First-principles data

formula & space group & system & theory & remark & electronic specific heat coefficient [mJ/(mol K²)] \\
\hline
HfTiIrAl$_8$ & No. 139 & - & PBEsol+DMFT & - & 12.17 \\
Ca$_2$Co$_2$Cu & No. 71 & - & PBEsol+DMFT & - & 32.635 \\
SrCuSe$_2$ & No. 63 & -2.4% equibiaxial strain in (001) & PBEsol+DMFT & - & 1.128 \\
AlPtPd2 & C2/m & - & PBEsol+DMFT & - & 6.464 \\
La$_2$Ir$_2$RhHg & No. 12 & - & PBEsol+DMFT & doubtful: the result may have an error that comes from the set-up or the analysis & 11.580 \\
Nb$_3$C$_2$ & No. 167 & - & PBEsol+DMFT & - & 7.930 \\
ordered Hf$_{0.5}$Zr$_{0.5}$CoNiIn & No. 115 & - & PBEsol+DMFT & - & 18.164 \\
Nb$_3$Mo$_3$N$_4$ & No. 99 & - & PBEsol+DMFT & - & 11.01 \\
dicobalt silicide (Co2Si) & No. 225 & +2% equibiaxial strain in (001) & PBEsol+DMFT & - & 17.931 \\
Mn$_2$B$_2$Ge & No. 65 & - & PBEsol+DMFT & - & 28.685 \\
CoPt$_7$Ge$_4$ & No. 6 & - & PBEsol+DMFT & - & 10.32 \\
Al$_2$ScPd$_2$ & No. 12 & lattice fixed to that of Mg$_2$ScPd$_2$ & PBEsol+DMFT & - & 3.260 \\
Hf2RuZn & P4/mmm & - & PBEsol+DMFT & - & 3.636 \\
nickel disilicide (NiSi2) & No. 225 & uniaxial strain ∥ [110]: +1% & PBEsol+DMFT & - & 2.133 \\
CoMn & No. 62 & - & PBEsol+DMFT & - & 8.134 \\
Cu2TiP2 & P-3m1 & - & PBEsol+DMFT & - & 2.965 \\